At the r²SCAN+rVV10 level, rhombohedral Na2LaYS4 (space group R-3m) shows a conventional cell volume (hexagonal axes) of 569.3 Å³ and a number of atoms in the cell of 24.
At the r²SCAN level, La2CdAs4 (space group Pm) shows a cell volume V (Z = 1) of 179.7 Å³.
At the r²SCAN level, orthorhombic Li2Ca3N6 (space group Pmma) shows a conventional cell volume of 543.4 Å³ and a number of atoms in the cell of 44.
According to PBEsol, monoclinic SnPb5S3TeSe2 (space group Cm) has a unit-cell volume of 657.9 Å³ and a number of atoms in the cell of 24.
According to PBEsol, monoclinic ZnCdHg6Te8 (space group Pm) has a unit cell volume of 538.5 Å³, a number of formula units Z of 1 and a volume per atom of 33.66 Å³.
According to r²SCAN+D4, monoclinic MoO3·H2O (space group P21) has a cell volume V (Z = 2) of 142.0 Å³.
According to PET-OMat-S+D3(BJ) (machine-learned potential), monoclinic Rb3NaAu2Bi2 (space group Pm) has a volume of the conventional unit cell (8 atoms) of 279.7 Å³.
According to revPBE+D3, BeAl6O10 (space group P21/c) has a volume of the unit cell of 1187 Å³, a number of formula units Z of 8 and a volume per atom of 8.730 Å³.
At the PET-OMat-S (machine-learned potential) level, orthorhombic TaVP2 (space group Imm2) shows a unit-cell volume of 117.5 Å³ and a number of formula units Z of 2.
At the r²SCAN level, rhombohedral LiPbCl3 (space group R3c) shows a unit cell volume (hexagonal axes) of 739.2 Å³ and a number of formula units Z of 6.
At the r²SCAN level, rhombohedral YFeCo2 (space group R-3m) shows a conventional cell volume (hexagonal axes, 36 atoms) of 537.1 Å³.
At the PBE+U level, CrFeTeO6 (space group P42nm) shows a cell volume of 198.9 Å³, a number of formula units Z of 2 and a volume per atom of 11.05 Å³.